Computed values

Within r2SCAN meta-GGA, tetragonal AgCu₂AsS₄ (space group No. 121) is found to have an EFG Vzz (Ag) of 7.14 ×10²¹ V/m², an electric field gradient asymmetry η at the silver nucleus of 0.00, an EFG Vzz (Cu) of -0.60 ×10²¹ V/m², an electric field gradient asymmetry η at the copper nucleus of 0.00, a magnitude of CQ(Cu) of 3.18 MHz and a highest pure quadrupole resonance frequency of copper of 1.59 MHz.
Within r²SCAN+rVV10, monoclinic CsBi₅Fe₆O₁₇ (space group No. 5) is found to have a calculated band gap of 1.77 eV.